Computed values

r2SCAN run on Sr3DyRhO6 (R-3c) finished: mean Sr on-site force constant = 119 N/m, mean Dy on-site force constant = 300 N/m, mean Rh on-site force constant = 488 N/m, mean O on-site force constant = 157 N/m
r2SCAN+rVV10 run on orthorhombic GeSe finished: mean Ge on-site force constant = 91 N/m, mean Se on-site force constant = 104 N/m
r2SCAN run on ZnAlCr4S8 (F-43m) finished: mean Zn on-site force constant = 100 N/m, mean Al on-site force constant = 163 N/m, mean Cr on-site force constant = 180 N/m, mean S on-site force constant = 147 N/m
r2SCAN run on BaSrAg2S2F2 (P4mm) finished: mean Ag on-site force constant = 40 N/m, mean Ba on-site force constant = 103 N/m, mean Sr on-site force constant = 90 N/m, mean S on-site force constant = 74 N/m, mean F on-site force constant = 70 N/m
r2SCAN run on delta-AlO(OH) (Pmn21) finished: mean Al on-site force constant = 333 N/m, mean O on-site force constant = 345 N/m, mean H on-site force constant = 200 N/m
r2SCAN run on RaF2 (Fm-3m) finished: mean Ra on-site force constant = 108 N/m, mean F on-site force constant = 50 N/m
r2SCAN run on weberite-type Sm3TaO7 (C2221) finished: mean Sm on-site force constant = 216 N/m, mean Ta on-site force constant = 479 N/m, mean O on-site force constant = 190 N/m
r2SCAN run on 10H-ZnS (P63mc) finished: mean Zn on-site force constant = 112 N/m, mean S on-site force constant = 158 N/m
r2SCAN run on SrPt2 (Fd-3m) finished: mean Sr on-site force constant = 87 N/m, mean Pt on-site force constant = 140 N/m
r2SCAN run on CuMoO4 (P-1) finished: mean Cu on-site force constant = 202 N/m, mean Mo on-site force constant = 755 N/m, mean O on-site force constant = 251 N/m
r2SCAN run on Cr2NiB2 (Immm) finished: mean Cr on-site force constant = 227 N/m, mean Ni on-site force constant = 227 N/m, mean B on-site force constant = 228 N/m
r2SCAN+U run on AgCoF3 (R-3c) finished: mean Ag on-site force constant = 53 N/m, mean Co on-site force constant = 202 N/m, mean F on-site force constant = 90 N/m
r2SCAN+U run on ZnScCrO4 (Imma) finished: mean Zn on-site force constant = 150 N/m, mean Sc on-site force constant = 289 N/m, mean Cr on-site force constant = 346 N/m, mean O on-site force constant = 216 N/m
r2SCAN+rVV10 run on Ba2Zn2P3 (C2/m) finished: mean Ba on-site force constant = 79 N/m, mean Zn on-site force constant = 75 N/m, mean P on-site force constant = 111 N/m
r2SCAN run on LiCoC4O4 (P-43m) finished: mean Li on-site force constant = 67 N/m, mean Co on-site force constant = 607 N/m, mean C on-site force constant = 681 N/m, mean O on-site force constant = 540 N/m
r2SCAN run on MgPtTaO6 (P42nm) finished: mean Mg on-site force constant = 153 N/m, mean Pt on-site force constant = 735 N/m, mean Ta on-site force constant = 256 N/m, mean O on-site force constant = 222 N/m
r2SCAN run on berlinite-type GaPO4 finished: mean Ga on-site force constant = 395 N/m, mean P on-site force constant = 1039 N/m, mean O on-site force constant = 386 N/m
r2SCAN run on MgZnPdF6 (P-31c) finished: mean Mg on-site force constant = 198 N/m, mean Zn on-site force constant = 185 N/m, mean Pd on-site force constant = 204 N/m, mean F on-site force constant = 114 N/m
r2SCAN run on C15b ZrNi5 finished: mean Zr on-site force constant = 151 N/m, mean Ni on-site force constant = 159 N/m
r2SCAN run on C15 CaPd2 (Fd-3m) finished: mean Ca on-site force constant = 63 N/m, mean Pd on-site force constant = 122 N/m
r2SCAN run on Zr2Se (Pnnm) finished: mean Zr on-site force constant = 150 N/m, mean Se on-site force constant = 157 N/m